DFT results

At the HSE06@PBE level, W4S3Se5 (Pm) (+0.8% biaxial strain in the (001) plane) shows a calculated Eg^dir of 1.779 eV.
At the hybrid DFT (HSE06) level, Sr2ZrTiO6 (C2/m) (-0.8% biaxial strain in the (001) plane) shows a calculated Eg^dir of 4.259 eV.